Simulation summary

1. calcium palladium oxide (CaPd₃O₄) (space group Pm3̄n): r2SCAN unit-cell volume 191.4 Å³, number of formula units Z 2
2. Cu2SnGeO6 (space group R3): SevenNet-l3i5+D3(BJ) (machine-learned potential) unit cell volume (hexagonal axes) 314.0 Å³, number of formula units Z 3, volume per atom 10.47 Å³
3. BiRhS (space group P213): r²SCAN+rVV10 volume of the unit cell (Z = 4) 233.4 Å³
4. magnesium iron telluride (Mg₃FeTe₄) (space group P4̄m2): LDA conventional cell volume (8 atoms) 241.9 Å³
5. intermetallic LaNiPtAl₂ (space group P4/nmm): r2SCAN conventional cell volume 186.2 Å³, number of atoms in the cell 10
6. gallium fluoride (GaF₃) (space group R3̄m): PET-MAD-S 1.6 (machine-learned potential) cell volume (hexagonal axes, Z = 3) 159.2 Å³, volume per atom 13.27 Å³
7. Pt₆AsTe₃ (space group R3m): r2SCAN unit cell volume (hexagonal axes) 618.3 Å³, number of atoms in the cell 30
8. Zr6FeBi2 (space group P-62m): r²SCAN+rVV10 cell volume V (9 atoms) 197.4 Å³, volume per atom 21.93 Å³
9. magnesium zinc beryllium telluride (MgZn₂Be₂Te₅) (space group R3m): r²SCAN+rVV10 cell volume V (hexagonal axes, Z = 3) 802.8 Å³
10. calcium gold aluminum silicide (CaAu₄Al₈Si) (space group I4/mmm): r2SCAN unit-cell volume (56 atoms) 1035 Å³
11. yttrium zirconium iron germanide (YZrFeGe₂) (space group C2/m): HSE06 unit cell volume 360.6 Å³, number of atoms in the cell 20
12. lithium aluminum gallium carbide (Li₂AlGaC₂) (space group P4̄m2): rev-vdW-DF2 unit cell volume 60.58 Å³, number of atoms in the cell 6